First-principles data

| formula | symmetry | system | theory | remark | result |
|---|---|---|---|---|---|
| monoclinic Cd2Rb2PoO6 | C2/m | - | r²SCAN | - | electron effective mass along the b axis 0.45 m0; effective electron mass at 7° to the a* axis 0.47 m0; m_e* (7° from [001]) 0.64 m0 |
| tetragonal Cu3HoBa2O6 | P4/mmm | - | r²SCAN | - | bulk modulus B 106 GPa |
| tetragonal Mg4BaGe2Si | P4/mmm | - | r²SCAN | - | rigidity modulus 45.2 GPa; elastic modulus 106 GPa; ν 0.17; mass per unit volume 3.64 g/cm^3; bulk modulus 52.7 GPa; elastic anisotropy (universal index) 0.04 |
| Co3NiSi8 | Pm-3m | - | r²SCAN | - | stiffness coefficient c11 269 GPa; stiffness coefficient c12 157 GPa; stiffness coefficient c44 115 GPa |
| monoclinic BiScO4 | C2/c | - | DFT-LDA | doubtful: it includes the strain energy of another functional's geometry | E_form -2.11 eV atom⁻¹ |
| rhombohedral CoKO2 | R-3m | - | r²SCAN | - | computed direct band gap 1.875 eV |
| triclinic Al3Ag7 | P-1 | - | GGA-PBEsol | - | bulk modulus B 118 GPa |
| monoclinic Ta2O5 | Cm | n-type carriers | HSE06 + SOC | - | thermopower S with 1e+18 carriers/cm³ at room temperature -644 uV/K; thermopower S with 1e+19 carriers/cm³ at room temperature -447 uV/K; thermopower S with 1e+20 carriers/cm³ at room temperature -258 uV/K; thermopower S with 1e+21 carriers/cm³ at room temperature -103 uV/K |
| orthorhombic RuGaSr4O8 | Cmmm | - | r²SCAN | - | avg. on-site spring constant k of Sr 115 N/m; avg. on-site spring constant k of Ga 258 N/m; avg. on-site spring constant k of Ru 607 N/m; avg. on-site spring constant k of O 168 N/m |
| orthorhombic NbBa2O3N | Immm | - | HSE | - | computed lowest direct bandgap 1.28 eV; computed band gap with SOC 1.28 eV |
| monoclinic In2SrBa2Sb4 | C2/m | - | r2SCAN+rVV10 | - | imaginary part of the interband dielectric function at 0.5 eV 2.4; imaginary part of the interband dielectric function at 0.75 eV 2.8; imaginary part of the interband dielectric function at 1 eV 5.8; imaginary part of the interband dielectric function at 1.25 eV 9.0; imaginary part of the interband dielectric function at 1.5 eV 8.2; imaginary part of the interband dielectric function at 2 eV 10 |
| K2Pt(IO3)6 | R-3 | holes | r2SCAN + SOC | The holes are so heavy that they may hop rather than move in bands, which the calculation assumes | thermopower S with 1e+18 carriers/cm³ at 600 K 728 uV/K; thermopower S with 1e+19 carriers/cm³ at 600 K 529 uV/K; thermopower S with 1e+20 carriers/cm³ at 600 K 330 uV/K; thermopower S with 1e+21 carriers/cm³ at 600 K 121 uV/K |
| Sc2Ti6N | Fm-3m | +3% uniaxial strain along [001], other dimensions held | CHGNet 0.3.0 (machine-learned potential) | - | energy relative to the unstrained structure 3.987 meV atom⁻¹; uniaxial stress (tension positive) 2.028 GPa |
| tetragonal Ir2MnTa | P4/mmm | - | r2SCAN+DMFT at 600 K with a fixed double counting, paramagnetic | - | paramagnetic DMFT band gap 0.0 eV; maximum DMFT instantaneous local moment √⟨m_z²⟩ 2.90 μB; local magnetic moment at long times in dynamical mean-field theory 2.42 μB |
| elpasolite CuNaRb2F6 | - | - | r2SCAN+U | - | bulk modulus B 49 GPa |
| Co2PdS4 | Imma | - | r²SCAN | - | site magnetic moment (max.) 1.83 μB; μ_0M_s 0.00 T; abs((N_↑ − N_↓)/(N_↑ + N_↓)) at E_F 0.00 %; magnetic energy difference ΔE = E_other − E_FM (lowest-energy other order) -38 meV per magnetic atom |